Simulation summary

RPBE gives Al₂MnRu [P4/mmm] (remark: doubtful; other calculations of this phase find no net moment) a magnetic moment per formula unit of 2.52 μB.
PBE+U predicts that Sn₃In₂Pd₆Gd₃ [Pmmn] (remark: another spin order may be lower) has a magnetic moment per formula unit of 22.02 μB.
PBEsol gives Fe₂BaSe₃ [Pnma] (remark: in its own antiferromagnetic order) a magnetic moment per formula unit of 0.00 μB.
mBEEF predicts that neodymium oxybromide (NdOBr) [P4/nmm] (remark: other calculations of this phase find no net moment) has a net magnetic moment of 3.0 μB per formula unit.
r2SCAN gives LiPuO2(PO4) [P-1] a magnetic moment of 2.00 μB per formula unit.
r2SCAN predicts that Chevrel-phase Mo₆YSe₈ has a total spin moment of 0.00 μB/formula unit.
r2SCAN predicts that Ir₄FeTi₅ [P4/mmm] has a total magnetic moment of 0.61 μB/formula unit.
r2SCAN+U+rVV10 gives HgCu₂RbCl₆ [P1̄] a net magnetic moment of 0.00 μB per formula unit.
PBE predicts that Ni₆MgGe₆ [P6/mmm] has a magnetic moment per formula unit of 0.00 μB.
r2SCAN predicts that K3Eu(PO4)2 [P21/m] (remark: the magnetic order is undecided) has a total magnetic moment of 6.00 μB/formula unit.
r2SCAN predicts that Sc3CoC4H [Immm] has a net magnetic moment of 0.00 μB/formula unit.
r2SCAN predicts that GaY₄Te₃ [P4₁22] has a total moment μ_tot of 0.00 μB per formula unit.
PBEsol gives RuMnLaSi₂ [I4̄m2] a net moment per formula unit of 2.51 μB.
optB88-vdW predicts that MnFe3Ge8 [C222] (remark: another spin order may be lower) has a magnetic moment per formula unit of 4.31 μB.
r2SCAN+rVV10 gives VTaGe [P6̄2m] a net magnetic moment of 1.26 μB/formula unit.
MS-PBEl predicts that Mg2VTaN4 [P2/m] (remark: another spin order may be lower) has a magnetic moment of 1.83 μB per formula unit.
PBE predicts that inverse Heusler RhFe₂Ge has a net magnetisation per formula unit of 5.03 μ_B.
PBE predicts that MgCs₂SiS₄ [C2] has a magnetic moment per formula unit of 0.00 μB.
HSE06 predicts that Pt₄FeMnTi₂ [Cmmm] (remark: another spin order may be lower) has a net magnetic moment of 7.84 μB per formula unit.
r2SCAN+rVV10 predicts that In2TaF8 [P-1] has a magnetic moment of 0.00 μB per formula unit.
v2-sregTM predicts that RuMnP₄ [P2/m] (remark: another spin order may be lower) has a magnetic moment per formula unit of 0.99 μB.
r2SCAN+U gives NaCrZrF7 [C2/m] (remark: the magnetic order is undecided) a magnetic moment of 0.00 μB per formula unit.
r2SCAN+rVV10 gives SnTi₂Pb₃O₁₂ [P1̄] a magnetic moment of 0.00 μB per formula unit.
r2SCAN gives antimony(III) telluride (Sb₂Te₃) [Pbcn] a total magnetic moment per formula unit of 0.00 μB.
r2SCAN+rVV10 predicts that scandium monotelluride (ScTe) [P6̄m2] has a total magnetic moment per formula unit of 0.9 μB.
MS0 gives Fe₃SnGe₂ [P6/mmm] (remark: other calculations of this phase find no net moment) a magnetic moment of 6.04 μB per formula unit.
r2SCANh predicts that Ti₂Sc₂O₇ [C2/m] has a magnetic moment per formula unit of 0.00 μB.
r2SCAN+rVV10 gives VCr₂Na₂Te₆ [C2/m] a total spin moment of 7.47 μB per formula unit.
r2SCAN+rVV10 gives potassium hexafluoronickelate (K₂NiF₆) [Fm3̄m] a total spin moment of 0.00 μB per formula unit.
r2SCAN gives AlFe₆Ge [P4/mmm] a magnetic moment of 11.50 μB/formula unit.
mBEEF predicts that ErNaCl₄ [P2/c] (remark: other calculations of this phase find no net moment) has a total spin moment per formula unit of 3.0 μB.
PBE predicts that L10 PdNi [P4/mmm] has a net magnetisation per formula unit of 1.05 μ_B.